Calculated properties

Ca2PtNi3 (R-3m) / SG4 / V/N 15.7 Å³/atom
Na3WF8 (C2/c) / r²SCAN+U / hole mass mh at 2 degrees from [101] 6.4 m_e / hole effective mass along the b axis 19 m_e
BaMg5Bi4 (P-3m1), substitutional lanthanum impurity at the barium site (La_Ba), under the most favorable growth conditions for the defect / r²SCAN+rVV10 with HSE06 band edges / charge-state +1 formation energy (EF at the VB maximum) -0.58 eV / charge-state 0 formation energy (EF at the VB maximum) 0.01 eV
amorphous 83.7HfO2·16.3Al2O3 / r²SCAN+rVV10 (remark: a learned potential made the glass) / isochoric specific heat capacity from harmonic phonons at 500 K 0.378 J/(g K) / isochoric specific heat capacity from harmonic phonons at 600 K 0.393 J/(g K)